Calculated properties

Q: What does r2SCAN+rVV10 give for C2H8MnN10 (P2_1)?
A: The average Bader charge of Mn is 1.57 e, the average Bader charge of C is 0.25 e, the average Bader charge of N is -0.35 e and the average Bader charge of H is 0.18 e.

Q: What does r²SCAN give for La2RhPt (Amm2)?
A: The 450 nm reflectance is 53 %, the 550 nm reflectance is 55 %, the 633 nm reflectance is 52 % and the 650 nm reflectance is 51 %.

Q: What does r²SCAN give for Hf2Ni2Au (P4/mbm) ((100) plane strained biaxially by -3%) (remark: doubtful)?
A: The strain energy per atom is 27.22 meV/atom.

Q: What does HLE16 give for Mg2ZrO4 (Imma) (remark: doubtful)?
A: The conduction-band effective mass is 1.65 mₑ.

Q: What does r²SCAN give for RhSn2 (I4/mcm)?
A: The spectral extent of optical hyperbolicity is 0.00 eV and the average imaginary part of the interband relative permittivity (800–2500 nm) is 30.

Q: What does r2SCAN+rVV10 with HSE06 band edges give for the SmSF(001)/KMgF3(100) heterojunction (remark: 4f levels left out)?
A: The VBO (SmSF relative to KMgF3) is 2.09 eV and the CBO (SmSF relative to KMgF3) is -5.67 eV.

Q: What does HSE give for Ba8Sr8Ca7GdMo8O47N (P1)?
A: The calculated Eg is 3.06 eV.

Q: What does r2SCAN+rVV10 give for AgZnInSe3 (Cm)?
A: The ΔE_hull is 18 meV/atom, the atomization energy per atom is 3.19 eV/atom and the crystallographic density Dx is 5.64 g/cm³.